With r2SCAN, we obtain for Sr4ThN4 (C2/m) a V/N of 21 Å³ per atom.

With r2SCAN+rVV10, we obtain for CsLi2As (Pmmn) a V/N of 26 Å³ per atom.